Within r²SCAN+rVV10, LaMg2Ni (Cmcm) is found to have a net moment m per formula unit of 0.00 μ_B.
TaMn₃KO₉ (Pmn2₁, No. 31) was studied in PBE+U (remark: another spin order may be lower), where its net moment m per formula unit equals 9.00 μ_B.